Simulation summary

At the PBEsol level, rhombohedral Al7As2Sb5 (R3m) shows a cell volume (hexagonal axes) of 1147 Å³ and a number of atoms in the cell of 42.